Simulation summary

formula	symmetry	theory	remark	net magnetic moment [μB per formula unit]
tetragonal nickel tantalate	P42/mnm, tetragonal	PBEsol+SOC	other calculations of this phase find no net moment	2.00
magnetite (triiron tetraoxide)	-	WC	-	12.28
ZrTiCoSi2	I-4m2	PBEsol+SOC	another spin order may be lower	1.09
orthorhombic LiCu2O3 (lithium copper oxide)	Immm, orthorhombic	DFT (r2SCAN)	-	0.00
cubic ThMg intermetallic	Pm-3m, cubic	DFT (r2SCAN)	-	0.00
Mg3Rh5B2	P4/mbm	DFT (PBE)	-	0.00
tetragonal LaYSb (lanthanum yttrium antimonide)	P4/nmm, tetragonal	r2SCAN+rVV10	-	0.2
CsAs4O6F	P1	rev-vdW-DF2	-	0.00
tetragonal AlMn intermetallic	P4/mmm, tetragonal	DFT (PBEsol)	not the ground state	0.00
V2W3O14	R-3m	r2SCAN+D4	-	0.00
rhombohedral ZnGa2TiO6 (zinc gallium titanium oxide)	R3, rhombohedral	DFT (r2SCAN)	-	0.00
NaY(CO3)2	P-42m	DFT (r2SCAN)	-	0.00
Ca2As	I4/mmm	DFT (PBE)	-	0.00
tetragonal Os2Be intermetallic	I4/mmm, tetragonal	DFT (r2SCAN)	-	0.00
monoclinic CrTe5 (chromium telluride)	P2/m, monoclinic	r2SCAN+rVV10	-	0.00
tetragonal CaGaAlSe4 (calcium gallium aluminum selenide)	P4/nbm, tetragonal	r2SCAN+rVV10	-	0.00
Ca4V3O10	I4/mmm	DFT (PBEsol)	another spin order may be lower	0.62
SrCo3O5	Cmcm	DFT (r2SCAN)	-	0.00
orthorhombic La3Pd3Zn8 intermetallic	Immm, orthorhombic	DFT (r2SCAN)	-	0.00
AuCu3-type ThSn3	-	r2SCAN+rVV10	-	0.00
GdZn3N16H32SeCl7	Pm	r2SCAN+rVV10	the magnetic order is undecided	7.00
tetragonal HfZrIr2Co2In2	P-4m2, tetragonal	DFT (PBEsol)	another spin order may be lower	2.03
CdCl2-type nickelous chloride	-	DFT (LDA)	in its own antiferromagnetic order	0.00
K2Ba4S5	P2/m	r2SCAN+rVV10	-	0.00
tetragonal K2BaSiO4	I4/mcm, tetragonal	DFT (r2SCAN)	-	0.00
Pd2VSe4	C2/m	DFT (r2SCAN)	-	0.00
Ba8Ca3HgSe4O24	Pm-3m	DFT (r2SCAN)	-	0.00
tetragonal CoNi2Ga intermetallic	P4/mmm, tetragonal	DFT (LDA)	-	1.70
orthorhombic trilead tetraoxide	Pbam, orthorhombic	DFT (r2SCAN)	-	0.00
Nb4FeSi	P4/mcc	DFT (r2SCAN)	-	0.00
tetragonal magnesium difluoride	P42/mmc, tetragonal	DFT (PBE)	-	0.00
monoclinic ScInN2 (scandium indium nitride)	Pm, monoclinic	DFT (r2SCAN)	-	0.00